formula	functional	remark	phonon contribution to the entropy at 300 K [k_B per atom]	zero-point vibrational energy [meV per atom]
glassy Ge28Te48Se24 (at.%)	r²SCAN+rVV10	a learned potential made the glass	5.41	22.9
glassy In2O3-ZnO (molar ratio 75.4:24.6)	r²SCAN+rVV10	a learned potential made the glass	2.75	58.8